InGaSSe [No. 160], two-dimensional (2D) nanosheet, layer count 1 | PBEsol+D3(BJ) | cleavage energy: 0.47 J m-2
3R-MoSSe [R3m], sheet, 2 layers | PBE+D3(BJ) | cleavage energy: 0.62 J m-2
α-SnO, two-dimensional (2D) nanosheet, layer count 1 | PBE+D3 | cleavage energy: 0.38 J m-2
ordered GaSe0.5S0.5 [No. 164], two-dimensional (2D) nanosheet, layer count 3 | PET-OMat-S+D3(BJ) (machine-learned potential) | cleavage energy: 0.31 J m-2
WMoSe4 [C2/m], sheet, 2 layers | PET-OMAD-S+D3(BJ) (machine-learned potential) | cleavage energy: 0.92 J m-2
Be2PI [No. 160], two-dimensional (2D) nanosheet, layer count 2 | PBE+D3(BJ) | cleavage energy: 0.47 J m-2
3R-TaS2, two-dimensional (2D) nanosheet, layer count 2 | rev-vdW-DF2 | cleavage energy: 0.40 J m-2
CrSBr [No. 59], two-dimensional (2D) nanosheet, layer count 1 | LDA | cleavage energy: 0.20 J m-2
MgSn5O6 [No. 25], two-dimensional (2D) nanosheet, layer count 1 | rVV10 (remark: doubtful: it relaxed to a cell whose proportions differ from the given one's by over 8%) | cleavage energy: 0.43 J m-2
Hf3S5Se [Cm], sheet, 1 layer | PET-OMat-S+D3(BJ) (machine-learned potential) | cleavage energy: 0.40 J m-2
BiSbSe2Te [No. 160], two-dimensional (2D) nanosheet, layer count 1 | r2SCAN+D3(BJ) | cleavage energy: 0.33 J m-2
3R-MoSe2, two-dimensional (2D) nanosheet, layer count 3 | PBE+D3(BJ) | cleavage energy: 0.58 J m-2
ZnTiAs2S8 [No. 5], two-dimensional (2D) nanosheet, layer count 2 | rev-vdW-DF2 | cleavage energy: 0.30 J m-2
2H-WTe2 [P63/mmc], sheet, 1 layer | LDA | cleavage energy: 0.37 J m-2
Sn2GeSSe5 [No. 8], two-dimensional (2D) nanosheet, layer count 2 | r2SCAN+D3(BJ) | cleavage energy: 0.32 J m-2
Sb2S3 [No. 62], two-dimensional (2D) nanosheet, layer count 2 | r2SCAN+D3(BJ) (remark: doubtful: it includes the strain energy of another functional's geometry) | cleavage energy: 0.47 J m-2
As2Se3 [No. 166], two-dimensional (2D) nanosheet, layer count 1 | LDA | cleavage energy: 0.27 J m-2
rhombohedral InSe, two-dimensional (2D) nanosheet, layer count 2 | PBE+D4 | cleavage energy: 0.31 J m-2
ZrTiSe4 [P2/m], sheet, 1 layer | PBE+D3(BJ) | cleavage energy: 0.51 J m-2
delta-GaSe, two-dimensional (2D) nanosheet, layer count 3 | PET-OMAD-S+D3(BJ) (machine-learned potential) | cleavage energy: 0.47 J m-2
Bi4SeS5 [Pm], sheet, 1 layer | PBE+D3(BJ) | cleavage energy: 0.36 J m-2
PbSnO2 [P4mm], sheet, 3 layers | rev-vdW-DF2 | cleavage energy: 0.66 J m-2
Bi3SbSe2Te4 [No. 6], two-dimensional (2D) nanosheet, layer count 2 | PBE+D3(BJ) | cleavage energy: 0.44 J m-2
tetragonal BaSnF4, two-dimensional (2D) nanosheet, layer count 2 | PBE+D3 | cleavage energy: 0.21 J m-2